Calculated properties

Formula & Symmetry & Case & Method & Remark & Highest zone-center phonon [cm-1] \\
\hline
RhSn$_{2}$ & I4/mcm & +2% biaxial strain in (001), no Poisson relaxation & DFT-PBEsol & without LO-TO splitting & 222 \\
Cu$_{3}$O & P6$_{3}$22 & keeping the Cu$_{3}$N lattice & MACE-MPA-0 (machine-learned potential) & without LO-TO splitting & 383 \\